monoclinic Ca3Ce2UN6 [C2/m, monoclinic] was studied in r²SCAN, where its P(E_F) equals 100 %.